Computed values

We ran DFT (r2SCAN) on Ni$_3$Pt (Cmcm) and found that its shear modulus G is 69.8 GPa, its Young's modulus E is 189 GPa, its lateral contraction ratio ν is 0.35, its calculated density is 12.9 g/cc, its B is 212 GPa and its universal anisotropy factor A$_U$ is 2.4.